Simulation summary

tetragonal Ir₃W₂Zn [P4/mmm]; r²SCAN; unit-cell volume: 86.94 Å³; number of formula units Z: 1
monoclinic Cu₅Ni [C2/m]; EAM (force field); unit-cell volume: 141.1 Å³; number of formula units Z: 2
monoclinic O₃VZn [C2/c]; r²SCAN+U; unit-cell volume (40 atoms): 431.6 Å³; volume per atom: 10.79 Å³
tetragonal Au₂BeS₄Si [I4̄]; PET-OMat-S (machine-learned potential); unit-cell volume (Z = 2): 306.8 Å³